Simulation summary

CdHfN2 [R-3m] (on the lattice of MgHfN2) was studied in GAM, where its lowest optical phonon at the zone centre (negative if imaginary) equals 96.35 cm⁻¹. LiNb3O8 [Cm] (at a pressure of 4 GPa) was studied in DFT-r2SCAN, where its lowest optical phonon at the zone centre (negative if imaginary) equals 75.22 cm⁻¹, its mean electronic relative permittivity equals 4.535 and its long-wavelength refractive index (mean over directions) equals 2.130. CaBiSbF8 [Cm] was studied in r²SCAN+D3(BJ), where its lowest optical phonon at the zone centre (negative if imaginary) equals 40.02 cm⁻¹. CaCoS2O8 [C2/m] was studied in MACE-MPA-0 (machine-learned potential), where its lowest optical phonon at the zone centre (negative if imaginary) equals 43.15 cm⁻¹. HfAgCu4 [F-43m] was studied in DFT-HSE06, where its lowest optical phonon at the zone centre (negative if imaginary) equals 106.5 cm⁻¹. Within DFT-r2SCAN, Mg2Cd2STe3 [Cm] (-2.4% biaxial strain in the (001) plane) is found to have a lowest optical phonon at the zone centre (negative if imaginary) of 30.41 cm⁻¹, a mean electronic relative permittivity of 5.788 and a long-wavelength refractive index (mean over directions) of 2.406. Within r²SCAN+D3(BJ), AsSbOS2 [P4/nmm] is found to have a lowest optical phonon at the zone centre (negative if imaginary) of -246.3 cm⁻¹. Al5P3As2 [R3m] (-1.2% biaxial strain parallel to (0001)) was studied in DFT-PBEsol, where its lowest optical phonon at the zone centre (negative if imaginary) equals 53.87 cm⁻¹, its mean lattice thermal conductivity at 300 K equals 41.33 W/(m K), its lattice thermal conductivity across the c axis at 300 K equals 48.32 W/(m K), its lattice thermal conductivity along the c axis at 300 K equals 27.37 W/(m K) and its mean lattice thermal conductivity at 300 K with a single isotope of each element equals 41.33 W/(m K). Zn2Ga3InO8 [R-3m] was studied in DFT-PBEsol, where its lowest optical phonon at the zone centre (negative if imaginary) equals 100.8 cm⁻¹, its mean electronic relative permittivity equals 4.417, its long-wavelength refractive index (mean over directions) equals 2.102 and its birefringence (extraordinary less ordinary index) equals 0.035. Within BEEF-vdW, Sr2PtAl [R3m] is found to have a lowest optical phonon at the zone centre (negative if imaginary) of 67.49 cm⁻¹. SrLaCu [Cmcm] was studied in DFT-r2SCAN, where its lowest optical phonon at the zone centre (negative if imaginary) equals 35.74 cm⁻¹. Within PET-OMAD-S+D3(BJ) (machine-learned potential), KBiSSe [R3m] is found to have a lowest optical phonon at the zone centre (negative if imaginary) of 79.33 cm⁻¹. ferroelectric NaNO2 was studied in DFT-PBEsol, where its lowest optical phonon at the zone centre (negative if imaginary) equals 130.9 cm⁻¹. ZnAl2Se4 [I-42m] (-1% biaxial strain parallel to (110)) was studied in PET-MAD-S 1.6+D3(BJ) (machine-learned potential), where its lowest optical phonon at the zone centre (negative if imaginary) equals 91.33 cm⁻¹. Within GFN1-xTB (tight binding), TiS3 [Cmcm] (-0.75% biaxial strain parallel to (010)) (remark: doubtful: it relaxed to a cell whose proportions differ from the given one's by over 8%) is found to have a lowest optical phonon at the zone centre (negative if imaginary) of 97.52 cm⁻¹. Kr [Pm-3n] (at a pressure of 3 GPa) was studied in rVV10, where its lowest optical phonon at the zone centre (negative if imaginary) equals 33.17 cm⁻¹. Within optB88-vdW, Hf2Sn [I4/mmm] is found to have a lowest optical phonon at the zone centre (negative if imaginary) of 139.4 cm⁻¹. TiRu5Si4 [P4/mmm] was studied in DFT-PBEsol, where its lowest optical phonon at the zone centre (negative if imaginary) equals 63.05 cm⁻¹. Be2SSe [P-4m2] was studied in DFT-r2SCAN, where its lowest optical phonon at the zone centre (negative if imaginary) equals 192.6 cm⁻¹, its mean lattice thermal conductivity at 300 K equals 78.25 W/(m K), its lattice thermal conductivity across the c axis at 300 K equals 85.44 W/(m K), its lattice thermal conductivity along the c axis at 300 K equals 63.87 W/(m K) and its mean lattice thermal conductivity at 300 K with a single isotope of each element equals 99.50 W/(m K). IrRh7 [Fm-3m] was studied in HISS, where its lowest optical phonon at the zone centre (negative if imaginary) equals 130.3 cm⁻¹. Within DFT-PBEsol, TaNO [C2/m] (-0.8% biaxial strain in the (001) plane) is found to have a lowest optical phonon at the zone centre (negative if imaginary) of 74.59 cm⁻¹, a mean electronic relative permittivity of 7.452 and a long-wavelength refractive index (mean over directions) of 2.730. Within SevenNet-l3i5 (machine-learned potential), Mn2AlGe [I4mm] (uniaxially strained by -1% along [110]) is found to have a lowest optical phonon at the zone centre (negative if imaginary) of 82.34 cm⁻¹. Within r²SCAN+D3(BJ), TeOF2 [Pca21] is found to have a lowest optical phonon at the zone centre (negative if imaginary) of 28.20 cm⁻¹. Pb4SnSe2Te3 [R3m] (-4.5% biaxial strain parallel to (0001)) was studied in MACE-MPA-0 (machine-learned potential), where its lowest optical phonon at the zone centre (negative if imaginary) equals 29.92 cm⁻¹.